1. CsRbSiTe3 (C2/m): r²SCAN+rVV10 unit cell volume (24 atoms) 1005 Å³
2. titanium aluminum bismuth antimonide (TiAl₃₁Bi₁₆Sb₁₆) (C2): HSEsol unit cell volume (128 atoms) 3843 Å³
3. samarium nickel germanide (SmNi₄Ge) (Cmmm): r2SCAN volume of the conventional unit cell (12 atoms) 167.9 Å³
4. Mn2VS4 (Imma): r²SCAN+rVV10 volume of the unit cell 518.8 Å³, number of formula units Z 4
5. strontium yttrium telluride (SrY₂Te₄) (P2/m): r²SCAN+rVV10 unit cell volume (Z = 1) 254.5 Å³
6. intermetallic Pd₂RhIn₃ (P3̄m1): r²SCAN+rVV10 volume of the conventional unit cell 101.3 Å³, number of formula units Z 1, volume per atom 16.89 Å³
7. cadmium mercury zinc sulfide (CdHgZn₂S₄) (P3m1): LDA volume of the unit cell (8 atoms) 171.8 Å³
8. GeC₃O₈ (C2): PBEsol cell volume V 212.3 Å³, number of formula units Z 2
9. beryllium diphosphide (BeP₂) (P2₁/c): HSE06 unit cell volume 385.7 Å³, number of formula units Z 8
10. cesium rubidium chloride (Cs₄RbCl₅) (Immm): r²SCAN+rVV10 cell volume V 803.8 Å³, number of formula units Z 2, volume per atom 40.19 Å³
11. intermetallic Pb₅In₃ (P3m1): PBEsol cell volume 225.4 Å³, number of atoms in the cell 8, volume per atom 28.17 Å³
12. Rb₂ZrCl₄Br₂ (C2/m): PBEsol cell volume 550.0 Å³, number of formula units Z 2
13. manganese iron copper nitride (Mn₂FeCuN) (P4/mmm): r2SCAN unit cell volume (5 atoms) 58.35 Å³, volume per atom 11.67 Å³
14. potassium metal (K) (Fm3̄m): PBEsol unit cell volume (4 atoms) 284.4 Å³, volume per atom 71.11 Å³
15. CdI2-type titanium dichloride: PBE0 unit cell volume (Z = 1) 79.95 Å³
16. Y4ZrCu (P4/mmm): SevenNet-l3i5 (machine-learned potential) volume of the unit cell 162.9 Å³, number of atoms in the cell 6